First-principles data

When Sn₂CuRhLa (P4/nmm) is calculated with DFT (r2SCAN), the E above hull is 30 meV/atom, the cohesive energy per atom is 4.60 eV per atom, the N(EF) is 0.47 per eV per atom, the bare Sommerfeld coefficient is 5.50 mJ/(mol K²), the volumetric mass density is 8.37 g/cc and the formation energy with SOC is -0.645 eV per atom.
We ran r2SCAN+U on BaMnCO₃F₂ (P6₃/m) and found that its heat capacity Cv at 50 K is 39.2 J/(mol K), its heat capacity Cv at 100 K is 86.4 J/(mol K), its heat capacity Cv at 200 K is 128.8 J/(mol K), its heat capacity Cv at 298 K is 148.0 J/(mol K), its heat capacity Cv at 600 K is 176.8 J/(mol K) and its heat capacity Cv at 1000 K is 189.6 J/(mol K).
We ran PBEsol+DMFT on NiRhMg₄ (I422) and found that its Sommerfeld coefficient is 6.966 mJ/(mol K²).
When Pt₂VS₃Se₃ (Cm) (on the lattice of SnPt2S3Se3) is calculated with PBEsol+DMFT, the Sommerfeld coefficient is 90.45 mJ/(mol K²).
When Mo₂STe₃ (P3m1) (+2% biaxial strain in the (0001) plane) is calculated with PBEsol+DMFT, the Sommerfeld coefficient is 1.356 mJ/(mol K²).
When Zr2Ni2Ga (P4/mbm) is calculated with DFT (r2SCAN), the E above hull is 25 meV/atom, the cohesive energy per atom is 5.28 eV per atom, the N(EF) is 0.58 per eV per atom, the bare Sommerfeld coefficient is 6.85 mJ/(mol K²) and the volumetric mass density is 7.65 g/cc.
We ran DFT (r2SCAN) on Ca3Co2Ga7 (Cmmm) and found that its E above hull is 142 meV/atom, its cohesive energy per atom is 3.31 eV per atom, its N(EF) is 0.35 per eV per atom, its bare Sommerfeld coefficient is 9.7 mJ/(mol K²) and its volumetric mass density is 5.26 g/cc.
We ran DFT (r2SCAN) on Ba6Zn5In (Cmmm) and found that its E above hull is 44 meV/atom, its cohesive energy per atom is 2.05 eV per atom, its N(EF) is 0.67 per eV per atom, its bare Sommerfeld coefficient is 19.0 mJ/(mol K²) and its volumetric mass density is 5.03 g/cc.